Computed values

| crystal | symmetry | theory | cell volume (hexagonal axes, Z = 6) [Å³] |
|---|---|---|---|
| MgHfO3 | R32 | MACE-MPA-0+D3(BJ) (machine-learned potential) | 345.5 |